When tetragonal TiRu4Ge3 (I4/mmm) is calculated with HISS, the unit cell volume (16 atoms) is 212.8 Å³ and the volume per atom is 13.30 Å³. When orthorhombic Cs3BrI2 (Cmmm) is calculated with MACE-MPA-0+D3(BJ) (machine-learned potential), the conventional cell volume (Z = 2) is 539.2 Å³. When La2NCl3 (Ibam) is calculated with DFT (PBE), the unit cell volume (24 atoms) is 602.4 Å³ and the volume per atom is 25.10 Å³. When CuMn5Ge2O12 (P1) is calculated with r2SCAN meta-GGA, the cell volume V is 201.8 Å³, the number of formula units Z is 1 and the volume per atom is 10.09 Å³. We ran r2SCAN+SOC on trigonal ScGaAlN3 (P-3m1) and found that its unit cell volume is 116.1 Å³ and its number of formula units Z is 2. We ran r2SCAN+U on monoclinic BiNiO3 (P21/m) and found that its unit-cell volume (20 atoms) is 231.6 Å³ and its volume per atom is 11.58 Å³. We ran r2SCAN meta-GGA on DyIrIn (P-62m) and found that its volume of the conventional unit cell is 189.8 Å³ and its number of atoms in the cell is 9. We ran r2SCAN+rVV10 on rhombohedral NaAlS2 (R-3m) and found that its volume of the unit cell (hexagonal axes) is 212.3 Å³ and its number of atoms in the cell is 12. We ran PET-OMat-S (machine-learned potential) on tetragonal Al2CoNi (P4/mmm) and found that its unit-cell volume (4 atoms) is 47.36 Å³. We ran r2SCAN meta-GGA on tetragonal NaGdO2 (I41/amd) and found that its unit cell volume is 226.6 Å³ and its number of formula units Z is 4. We ran rVV10 on AgInSnO4 (I-4) and found that its unit cell volume is 261.5 Å³, its number of atoms in the cell is 14 and its volume per atom is 18.68 Å³. When trigonal Al6N3PAs2 (P31m) is calculated with DFT (PBEsol), the volume of the unit cell is 186.7 Å³ and the number of atoms in the cell is 12.